Computed values

r²SCAN shifted to the HSE06 gap run on neodymium tantalate (NdTaO4) (space group P2/c) finished: refractive index at 589 nm at 15° to the c axis = 2.01, refractive index along the b axis at 589 nm = 2.05, index of refraction at 22° to the a-axis for a wavelength of 589 nm = 2.15
r²SCAN+rVV10 shifted to the HSE06 gap run on MgCdBr4 (space group R-3m) finished: refractive index at 589 nm (E ⊥ c) = 1.97, index of refraction along c at a wavelength of 589 nm = 1.94
r²SCAN shifted to the HSE06 gap run on zircon-type scandium vanadate finished: refractive index at 589 nm (E ⊥ c) = 2.16, index of refraction along c at a wavelength of 589 nm = 2.34
r²SCAN+rVV10 shifted to the HSE06 gap run on CsGeClF2 (space group P21/m) finished: RI (λ = 589 nm, ⊥ ab plane) = 1.63, refractive index along the b axis at 589 nm = 1.69, real part of the refractive index for E ∥ a at 589 nm = 1.91
r²SCAN+rVV10 shifted to the HSE06 gap run on CsGaBr4 (space group Pnma) finished: real part of the refractive index for E ∥ a at 589 nm = 1.80, refractive index along the b axis at 589 nm = 1.78, index of refraction along c at a wavelength of 589 nm = 1.78
r²SCAN shifted to the HSE06 gap run on Sr2IrO5 (space group Pnma) finished: real part of the refractive index for E ∥ a at 589 nm = 3.14, refractive index along the b axis at 589 nm = 3.02, index of refraction along c at a wavelength of 589 nm = 2.87
r²SCAN+rVV10 shifted to the HSE06 gap run on Cs2RbMgBr5 (space group Immm) finished: real part of the refractive index for E ∥ a at 589 nm = 1.72, refractive index along the b axis at 589 nm = 1.70, index of refraction along c at a wavelength of 589 nm = 1.73
r²SCAN shifted to the HSE06 gap run on Ag3IO6 (space group C2/m) finished: refractive index at 589 nm at 33° to the c axis = 1.16, refractive index along the b axis at 589 nm = 1.52, index of refraction at 11° to the a-axis for a wavelength of 589 nm = 2.19
r²SCAN shifted to the HSE06 gap run on RbFeNbSe3 (space group P21/m) finished: refractive index along the b axis at 589 nm = 2.76, index of refraction at 8° to the a-axis for a wavelength of 589 nm = 2.84, 589 nm index of refraction with vibration direction nearly normal to (001) = 2.97
r²SCAN+rVV10 shifted to the HSE06 gap run on Pb2CuO2IBr (space group Cm) finished: 589 nm refractive index along an indicatrix axis inclined at 48° to b = 2.63, index of refraction at 25° to the a-axis for a wavelength of 589 nm = 3.03, refractive index at 589 nm at 43° to the c axis = 3.38
r²SCAN shifted to the HSE06 gap run on CsKAuH3 (space group P63/mmc) finished: refractive index at 589 nm (E ⊥ c) = 2.01, index of refraction along c at a wavelength of 589 nm = 1.87
r²SCAN+rVV10 shifted to the HSE06 gap run on C20H14S2 (space group P-1) finished: 589 nm refractive index along an indicatrix axis inclined at 31° to b = 1.84, refractive index at 589 nm at 33° to the c axis = 1.96, index of refraction at 55° to the a-axis for a wavelength of 589 nm = 2.16
r²SCAN shifted to the HSE06 gap run on Cu4Sn7S16 (space group R3m) finished: refractive index at 589 nm (E ⊥ c) = 3.03, index of refraction along c at a wavelength of 589 nm = 2.95
r²SCAN+U shifted to the HSE06 gap run on CoCrF5 (space group Immm) finished: real part of the refractive index for E ∥ a at 589 nm = 1.55, refractive index along the b axis at 589 nm = 1.55, index of refraction along c at a wavelength of 589 nm = 1.59
r²SCAN shifted to the HSE06 gap run on praseodymium calcium oxyborate (Ca4PrO(BO3)3) (space group Cm) finished: refractive index at 589 nm at 17° to the c axis = 1.72, refractive index along the b axis at 589 nm = 1.74, index of refraction at 29° to the a-axis for a wavelength of 589 nm = 1.75
r²SCAN+rVV10 shifted to the HSE06 gap run on AcGaSe3 (space group C2/m) finished: refractive index at 589 nm at 29° to the c axis = 2.72, refractive index along the b axis at 589 nm = 2.83, index of refraction at 30° to the a-axis for a wavelength of 589 nm = 2.88
r²SCAN+rVV10 shifted to the HSE06 gap run on C12H7ClFN3 (space group P-1) finished: 589 nm refractive index along an indicatrix axis inclined at 28° to b = 1.53, index of refraction at 30° to the a-axis for a wavelength of 589 nm = 1.99, refractive index at 589 nm at 11° to the c axis = 2.52
r²SCAN+U shifted to the HSE06 gap run on BaFe(CO3)2 (space group P-1) finished: RI (λ = 589 nm, ⊥ ab plane) = 1.61, index of refraction at 14° to the a-axis for a wavelength of 589 nm = 1.81, 589 nm refractive index along an indicatrix axis inclined at 44° to b = 1.81
r²SCAN+U shifted to the HSE06 gap run on BaSr3Mn4O12 (space group P-6m2) finished: refractive index at 589 nm (E ⊥ c) = 2.36, index of refraction along c at a wavelength of 589 nm = 2.52
r²SCAN+rVV10 shifted to the HSE06 gap run on Ag3AsSe4 (space group Pmn21) finished: real part of the refractive index for E ∥ a at 589 nm = 3.14, refractive index along the b axis at 589 nm = 3.87, index of refraction along c at a wavelength of 589 nm = 3.94
r²SCAN+U+rVV10 shifted to the HSE06 gap run on RbPuTiBr6 (space group Cc) finished: real part of the refractive index for E ∥ a at 589 nm = 1.54, refractive index along the b axis at 589 nm = 1.66, index of refraction along c at a wavelength of 589 nm = 1.79
r²SCAN shifted to the HSE06 gap+SOC run on CaAtCl (space group C2/m) finished: index of refraction at 15° to the a-axis for a wavelength of 589 nm = 1.98, refractive index at 589 nm at 36° to the c axis = 1.99, refractive index along the b axis at 589 nm = 2.02
r²SCAN+rVV10 shifted to the HSE06 gap run on Cd2ZrF8·6H2O (space group C2/c) finished: refractive index at 589 nm at 19° to the c axis = 1.52, refractive index along the b axis at 589 nm = 1.52, index of refraction at 41° to the a-axis for a wavelength of 589 nm = 1.53
r²SCAN+rVV10 shifted to the HSE06 gap run on (NH4)2SO3·H2O (space group P21/c) finished: refractive index along the b axis at 589 nm = 1.54, RI (λ = 589 nm, ⊥ ab plane) = 1.54, real part of the refractive index for E ∥ a at 589 nm = 1.55; vs expt.: refractive index = 1.515 (at 589 nm, anisotropic crystal)